Calculated properties

Crystal	Space group	Method	Distance between the nearest germanium and oxygen atoms [Å]	Distance between the nearest copper and oxygen atoms [Å]
Cu2GeO3	Cc	DFT-r2SCAN	1.74	1.86